{"formula": "Ta3Nb4Ni6", "sg": "R-3m", "xc": "r2SCAN meta-GGA", "field gradient Vzz (Ni) [×10²¹ V/m²]": 0.97, "field gradient's asymmetry (Ni)": 0.41, "quadrupole coupling size (Ni) [MHz]": 3.80, "highest NQR line (Ni) [MHz]": 1.95}
{"formula": "K3MoO(SH)S3", "sg": "Pmn2_1", "xc": "r²SCAN+rVV10", "field gradient Vzz (Mo) [×10²¹ V/m²]": -1.96, "field gradient's asymmetry (Mo)": 0.78, "quadrupole coupling size (Mo) [MHz]": 1.04, "highest NQR line (Mo) [MHz]": 0.285, "field gradient Vzz (O) [×10²¹ V/m²]": -0.59, "field gradient's asymmetry (O)": 0.69}
{"formula": "HfZr3Bi2As2", "sg": "P3m1", "xc": "r2SCAN meta-GGA", "field gradient Vzz (Hf) [×10²¹ V/m²]": -5.25, "field gradient's asymmetry (Hf)": 0.00, "quadrupole coupling size (Hf) [MHz]": 428, "highest NQR line (Hf) [MHz]": 91.7}
{"formula": "RaPb5S6", "sg": "C2/m", "xc": "r²SCAN+rVV10", "field gradient Vzz (Ra) [×10²¹ V/m²]": -7.02, "field gradient's asymmetry (Ra)": 0.10}
{"formula": "SrAs2O6", "sg": "P63/mcm", "xc": "r2SCAN meta-GGA", "field gradient Vzz (Sr) [×10²¹ V/m²]": -9.03, "field gradient's asymmetry (Sr)": 0.00, "quadrupole coupling size (Sr) [MHz]": 66.6, "highest NQR line (Sr) [MHz]": 11.1, "field gradient Vzz (As) [×10²¹ V/m²]": 1.01, "field gradient's asymmetry (As)": 0.00}
{"formula": "Ta2FeRu5B2", "sg": "P4/mbm", "xc": "r2SCAN meta-GGA", "field gradient Vzz (B) [×10²¹ V/m²]": 0.22, "field gradient's asymmetry (B)": 0.89, "quadrupole coupling size (B) [MHz]": 0.219, "highest NQR line (B) [MHz]": 0.123}
{"formula": "Ba2MgAl", "sg": "Cmcm", "xc": "r2SCAN meta-GGA", "field gradient Vzz (Al) [×10²¹ V/m²]": 0.52, "quadrupole coupling size (Al) [MHz]": 1.86}
{"formula": "L12 AgAu3", "sg": "Pm-3m", "xc": "r2SCAN meta-GGA", "field gradient Vzz (Ag) [×10²¹ V/m²]": 0.00}